DFT results

formula  space group  method  energy above the convex hull [meV atom⁻¹]  N(E_F) [per eV per atom]  band-structure Sommerfeld coefficient γ_band [mJ/(mol K²)]  density [g/cm^3]  ΔH_f (incl. SOC) [eV per atom]
Ca2IrN2  I4/mmm  DFT (r2SCAN)  2  0.39  4.65  6.21  -0.811